| crystal | symmetry | case | method | result |
|---|---|---|---|---|
| tetragonal MgNaAs | P4/nmm | - | HSE06 with spin–orbit coupling | electrical conductivity per relaxation time σ/τ of the undoped material at 900 K 0.00018 ×10¹⁸ per Ω m s |
| orthorhombic H3O5LiS | Pna21 | - | r2SCAN | frequency of the most intense IR-active phonon 2552 1/cm; integrated intensity of the strongest infrared absorption band 3086 km/mol; total IR intensity 14400 km/mol; maximum polar-mode LO frequency ωLO 3019 1/cm |
| tetragonal CrSrO2 | P4/mmm | (100)-plane biaxial strain: +2% | vdW-DF2 | magnetization M 0.00 μB per atom |
| monoclinic Sn2Nb3Ti2 | C2/m | - | r2SCAN | reflectance dip wavelength 410 nm; reflectance at the dip minimum 48 % |
| trigonal ScAgP2S6 | P-31c | Cl(S) center | r²SCAN+rVV10 with HSE06 band edges | E_ZPL (electron capture, initial charge +1) 1.49 eV; configuration-coordinate crossing-point barrier for electron capture by the +1 charge state 0.08 eV |
| orthorhombic Al3NiHf | Pnma | - | r2SCAN | ε2 at 3 eV excluding the intraband (Drude) term 19; ε2 at 5 eV excluding the intraband (Drude) term 11 |
| tetragonal ZrHf2GeO8(100) slab | I-42m | - | r2SCAN | surface energy 1.66 J/m2 |
| orthorhombic SiS | Cmc21 | - | r²SCAN+rVV10 | r2SCAN Boltzmann-transport lattice thermal conductivity κl along the best-conducting direction at 300 K 21.44 W/mK |